First-principles data

Formula, Symmetry, System, Functional, Flat-surface solar absorptance [%], Daylight transmittance at a film thickness of 10 nm [%], Hyperbolic bandwidth [eV], Reflectivity difference ΔR between polarisations at λ = 633 nm [points]
Cu2TiTe3, C2/m, "wavelength: 633, thickness: 10", GGA-PBEsol, 55, 28, 0.00, 1